[BSE on r2SCAN] rhombohedral F8H3N (No. 160): linear dichroism of the N K edge = 10.301 Mb, depth of the N K edge's first peak under the conduction band by the Bethe-Salpeter equation = 8.2 eV